First-principles data

RbTeS3 (P-1, #2) by r2SCAN+rVV10 → computed bandgap 1.59 eV
BaSr2CuF8 (P-1, #2) by hybrid DFT (HSE06) → computed bandgap 5.43 eV